Formula, Symmetry, Method, Result
Zn₄₁Sr₂₁Si₃P₄₀, P1, LAK, magnetic moment per formula unit 0.00 μB
IBr, Cmcm, rev-vdW-DF2, net magnetic moment 0.00 μB per formula unit